First-principles data

Compound  Symmetry  Method  Remark  Result
cubic perovskite LaFeO3  -  PBEsol  another spin order may be lower  magnetic moment 2.65 μB per formula unit
Li3MnO3  P42/mnm  r2SCAN  -  total magnetic moment 0.00 μB/formula unit
Fe3SnGe (iron tin germanide)  R3m, #160  PBE  another spin order may be lower  net moment 5.93 μB per formula unit
CuCrS2 (copper chromium sulfide)  R-3m, #166  PBEsol+U  -  net magnetic moment 0.00 μB/formula unit
YbTl  Pm-3m  r2SCAN  -  total spin moment 0.00 μB/formula unit
L12-ordered Fe3Pt  -  WC  -  total spin moment per formula unit 8.44 μB
L21 ScCu2Al  -  r2SCAN  -  net magnetic moment 0.00 μB/formula unit
Rb6I3Cl  R-3c, #167  r²SCAN+rVV10  -  total magnetic moment 0.00 μB/formula unit
BiSnSiPS6  R3, #146  r2SCAN  -  net magnetic moment per formula unit 0.00 μB
L12 AlCo3  -  SCAN  -  total spin moment per formula unit 4.49 μB
BiSbSe2S  R3m, #160  r²SCAN+rVV10  -  magnetic moment 0.00 μB/formula unit
CsLiF2 (cesium lithium fluoride)  Pnma, #62  r2SCAN  -  total spin moment 0.00 μB/formula unit
NaPaO3 (sodium protactinium oxide)  Pnma, #62  r²SCAN+rVV10  -  magnetic moment 0.00 μB/formula unit
ScZr5CuTe2 (scandium zirconium copper telluride)  Amm2, #38  r²SCAN+rVV10  -  net moment per formula unit 0.00 μB
Cs2RhBr2Cl4  I4/mmm  r²SCAN+rVV10  -  magnetic moment per formula unit 1.00 μB
Al2TiS4 (aluminum titanium sulfide)  Pnma, #62  HSE06+D3  -  total spin moment 0.00 μB/formula unit
K2Sr(SO4)2  R-3m, #166  r2SCAN  -  magnetic moment 0.00 μB per formula unit
Na2W3S4 (sodium tungsten sulfide)  R-3, #148  r2SCAN  -  total magnetic moment 0.00 μB per formula unit
V2TeO7  P213, #198  r2SCAN  -  total spin moment per formula unit 0.00 μB
Zr2Se2S  Fddd  r²SCAN+rVV10  -  net magnetic moment 0.00 μB per formula unit
Li-Pd compound Li2Pd  I4/mcm, #140  r2SCAN  -  magnetic moment per formula unit 0.00 μB
KFe2As2 (potassium iron arsenide)  I4/mmm, #139  r²SCAN+rVV10  -  total magnetic moment 0.00 μB per formula unit
Nb3B2 (niobium boride)  P4/mbm, #127  r2SCAN  -  total spin moment 0.00 μB per formula unit
KCu2NbS4 (potassium copper niobium sulfide)  Ama2, #40  r2SCAN  -  total spin moment per formula unit 0.00 μB
Ti-V-Cr compound TiV6Cr2  C2/m, #12  r2SCAN  -  total spin moment 1.88 μB/formula unit
HfNbS4  P2/m  r2SCAN  -  magnetic moment per formula unit 0.00 μB
Y-Co-Ir-Au compound Y2CoIr2Au  C2/m, #12  HISS  another spin order may be lower  total spin moment 2.10 μB per formula unit
KYCu2O4 (potassium yttrium copper oxide)  P4/mmm, #123  r2SCAN  -  total magnetic moment per formula unit 0.00 μB
Ce2CoGe (cerium cobalt germanide)  Pmmn, #59  r2SCAN  the magnetic order is undecided  total magnetic moment 1.23 μB/formula unit
AgMnTe2  P1  r²SCAN+rVV10  -  total magnetic moment per formula unit 0.01 μB
Ca6CrRuN6 (calcium chromium ruthenium nitride)  R3, #146  r2SCAN  the magnetic order is undecided  net magnetic moment per formula unit 0.00 μB
CrPd5Te  P4/mmm  HSEsol  -  total spin moment 0.00 μB/formula unit